{"compound": "LiIr2Te4", "space_group": "P-3m1, No. 164", "method": "r2SCAN+rVV10", "ΔE_f [eV atom⁻¹]": -0.48}
{"compound": "SrCe2S4", "space_group": "I-42d", "method": "r²SCAN", "ΔE_f [eV atom⁻¹]": -2.44}